crystal & space group & functional & result \\
\hline
trigonal Nb₅MoC₃N₃ & P3m1, #156 & DFT-r2SCAN & volume of the unit cell (12 atoms) 129.0 Å³ \\
CaPd2Ge2 & I4/mmm & SevenNet-0 (machine-learned potential) & volume of the unit cell 193.6 Å³; number of formula units Z 2 \\
c-Si & - & Tersoff (force field) & volume of the unit cell (8 atoms) 160.3 Å³ \\
rhombohedral SrTaF₇ & R3m, #160 & PBE0 & volume of the unit cell (hexagonal axes, Z = 3) 477.1 Å³ \\